Simulation summary

Task: estimate the RPBE result for Cs2HfF6 (P-3m1) (remark: without LO-TO splitting).
Answer: highest phonon wavenumber at q = 0 (without LO–TO splitting) 539 cm-1

Task: estimate the DFT (PBEsol) result for Nb5Cr (Cmmm) (at p = 10 GPa) (remark: without LO-TO splitting).
Answer: highest phonon wavenumber at q = 0 (without LO–TO splitting) 267 cm-1

Q: What does DFT (r2SCAN) give for Ba2ZnF6 (P-3m1) (+0.75% uniaxial strain along [0001]) (remark: without LO-TO splitting)?
A: The highest phonon wavenumber at q = 0 (without LO–TO splitting) is 451 cm-1.

Q: What does SevenNet-l3i5 (machine-learned potential) give for Cs2ScInI4Br2 (P-1) (remark: without LO-TO splitting)?
A: The highest phonon wavenumber at q = 0 (without LO–TO splitting) is 194 cm-1.